DFT results

Task: estimate the HSE06 result for Mg7Zn3Ni5O15 (Imm2, #44).
Answer: net magnetic moment 0.00 μB/formula unit

Q: What does HSEsol give for Cs6Ta5SbSi6S30 (P1, #1)?
A: The net moment per formula unit is 0.00 μB.

Task: estimate the PBE result for Na2ZnSi (Cmcm, #63).
Answer: M_tot per f.u. 0.00 μ_B

Q: What does PBE give for Ce3InP (Pm-3m, #221)?
A: The total magnetic moment per formula unit is 2.52 μB.

Task: estimate the r²SCAN result for Ni2MnGe (Pmma, #51).
Answer: net moment per formula unit 4.6 μB

Task: estimate the r²SCAN result for Mn2Hg2SeTe3 (P3m1, #156) (remark: not the ground state).
Answer: net moment per formula unit 9.98 μB

Q: What does r2SCAN+rVV10 give for Na4Ge2Te5 (P-1)?
A: The total magnetic moment per formula unit is 0.00 μB.

Task: estimate the r2SCAN+rVV10 result for MgZrCo4 (F-43m, #216).
Answer: magnetic moment per formula unit 5.22 μB

Q: What does r2SCAN+U give for SrV3O7 (Pmmn)?
A: The magnetic moment per formula unit is 0.00 μB.

Q: What does r²SCAN give for BaSrBeO3 (P21/c)?
A: The M_tot is 0.00 μB per formula unit.

Q: What does r²SCAN give for CsRbCl2 (Fm-3m, #225)?
A: The magnetic moment is 0.00 μB/formula unit.

Task: estimate the r2SCAN+SOC result for NaSmSe2 (R-3m, #166) (remark: other calculations of this phase find no net moment).
Answer: M_tot 4.99 μB per formula unit

Task: estimate the r²SCAN result for ScInN (P3m1, #156).
Answer: net magnetic moment 0.00 μB/formula unit

Task: estimate the r2SCAN+rVV10 result for Fe3Sb2 (P2_1/m, #11).
Answer: M_tot 7.76 μB per formula unit

Q: What does r²SCAN give for K2LiFeO3 (Cmme)?
A: The net moment is 0.00 μB/formula unit.

Task: estimate the r²SCAN result for Pr2RhPt3 (P6_3/mmc, #194) (remark: 4f moments left out).
Answer: net magnetic moment 0.00 μB per formula unit

Q: What does HSE06+D3 give for CaIn2S4 (R-3m, #166)?
A: The net moment per formula unit is 0.00 μB.

Task: estimate the HISS result for Nb2Mo5Co (Pmmm, #47) (remark: another spin order may be lower).
Answer: net moment 1.79 μB/formula unit

Task: estimate the r²SCAN result for SrMg5N4 (R3m).
Answer: M_tot per f.u. 0.00 μ_B

Task: estimate the r²SCAN result for YMn2Si2 (Fmmm, #69) (remark: another spin order may be lower).
Answer: M_tot 4.46 μB per formula unit

Task: estimate the r2SCAN+rVV10 result for GdNbSiN4 (Ama2) (remark: the magnetic order is undecided).
Answer: net moment 0.00 μB/formula unit

Task: estimate the r2SCAN+rVV10 result for MnTaO2N (Cc).
Answer: total spin moment 0.00 μB per formula unit

Q: What does r2SCAN+D4 give for 3R-GaSe?
A: The net moment is 0.00 μB/formula unit.

Task: estimate the PBEsol+SOC result for CoCuPt8 (Cmmm, #65) (remark: another spin order may be lower).
Answer: net moment 2.84 μB/formula unit